Simulation summary

With r²SCAN+U+rVV10, we obtain for Cs2TiI4 (cesium titanium iodide) (Fmmm, #69) an electron density-of-states effective mass of 3.6 m0, an effective density of states in the conduction band at room temperature of 1.7e+20 cm⁻³, an energy separation to the next conduction band of the same spin of 0.54 eV, a m$_{h}$ of 3.9 m0, a hole density-of-states effective mass of 5.1 m0 and a N$_{V}$ (300 K) of 2.9e+20 cm⁻³.
With r²SCAN+rVV10, we obtain for P-3m1 BaMg2Bi2(10-11) on Fm-3m CaO(100) a work of separation (WoS) of 0.563 J m-2, a minimum interfacial distance of 2.04 Å and an interfacial dipole of 1.38 eV.
Calculations on the Al self-interstitial in CuAu-ordered In$_{0.5}$Al$_{0.5}$As (#115) (in the growth environment that most promotes this defect) with r²SCAN+rVV10 with HSE06 band edges (remark: further charges may be stable) yield a formation energy (charge +3, Fermi level at VBM) of 0.78 eV, a formation energy (charge +2, Fermi level at VBM) of 1.47 eV, a formation energy (charge +1, Fermi level at VBM) of 2.60 eV and a formation energy (charge 0, Fermi level at VBM) of 4.12 eV.
With r²SCAN with HSE06 band edges, we obtain for antisite Si on the Ga sublattice in AgGaSiS$_{4}$ (#82) (in the growth environment that most promotes this defect) a formation energy (charge +1, Fermi level at VBM) of -0.94 eV and a formation energy (charge -1, Fermi level at VBM) of 4.73 eV.
With r²SCAN+D3(BJ), we obtain for Pb on the Bi site (5-fold site) in BiSbSe$_{3}$ (#31) (substituted fraction x = 1/8) a lattice parameter a of 4.044 Å, a b-axis lattice constant of 12.25 Å, a lattice parameter c of 11.36 Å, an average of the 5 shortest interatomic distances from the doping site of 3.003 Å and a lattice volume change on a per-atom basis of 0.044 %.
With r2SCAN meta-GGA, we obtain for an Y–P defect pair (Y$_{Zr}$–P$_{Si}$) in ZrSiO$_{4}$ (#141) a minimum computed energy of the pair at 4.68 Å relative to the pair at its shortest separation (total charge 0) of 0.23 eV.
With HSE06 + spin-orbit coupling, we obtain for Cu$_{2}$CdSnTe$_{3}$Se (#8) a thermoelectric power of the undoped crystal at room temperature of -333 μV K⁻¹, a thermoelectric power of the undoped crystal at 600 K of -208 μV K⁻¹ and a thermoelectric power of the undoped crystal at 900 K of -144 μV K⁻¹.
With DFT-LDA, we obtain for Cu3AsSe4 (P-43m) a lowest Γ-point phonon frequency excluding acoustic modes (imaginary reported as negative) of 59.26 cm-1.
Calculations on Sr$_{2}$ScNbO$_{6}$ (#12) with r2SCAN meta-GGA yield a wavenumber of the highest-lying longitudinal polar phonon of 754 cm-1.
With PET-MAD-S 1.6 (machine-learned potential), we obtain for ordered Sc$_{0.2}$Ga$_{0.8}$N (#87) a lowest Γ-point phonon frequency excluding acoustic modes (imaginary reported as negative) of 84.98 cm-1.
Calculations on Fe$_{10}$OF$_{19}$ (#38) with r²SCAN+U yield a shortest Fe–O distance of 1.94 Å and a shortest Fe–F distance of 1.98 Å.
With r2SCAN meta-GGA, we obtain for iron-cobalt-boron glass (72 at.% Fe, 14 at.% Co and 14 at.% B) (remark: a learned potential made the glass) a density of 7.58 g/cc.
Calculations on pyroxene CaZnGe$_{2}$O$_{6}$ with r2SCAN meta-GGA yield a density of 4.82 g/cc, a ΔE vs. competing phases of 10 meV/atom and an E$_{coh}$ per atom of 4.99 eV atom⁻¹.
With r2SCAN meta-GGA, we obtain for Li5Si3 (R-3m) a density of 1.53 g/cc, a ΔE vs. competing phases of 81 meV/atom, an E$_{coh}$ per atom of 2.91 eV atom⁻¹ and a DOS at E$_{F}$ of 0.15 per eV per atom.
With r2SCAN meta-GGA, we obtain for Li3IrF7 (Cm) an energy above the convex hull of 67 meV/atom, an E$_{coh}$ per atom of 4.11 eV atom⁻¹, a density of 4.26 g/cc, a SOC-corrected formation energy of -2.496 eV atom⁻¹ and a SOC-corrected cohesive energy of 4.07 eV atom⁻¹.
Calculations on the Mo self-interstitial in wolframite-type MgMoO$_{4}$ (#13) with r²SCAN with HSE06 band edges (remark: further charges may be stable) yield a (+5/+6) defect level above the top of the valence band of 1.29 eV, a (+5/+6) defect level below the bottom of the conduction band of 2.66 eV, a (+2/+4) defect level above the top of the valence band of 1.95 eV and a (+2/+4) defect level below the bottom of the conduction band of 1.99 eV.